DFT results

Task: estimate the r2SCAN+rVV10 result for Br [Cmcm].
Answer: calculated density 4.26 g/cc
Measurements on Br2 (orthorhombic, Cmce) find a density of 4.05 g/cm³ (123 K).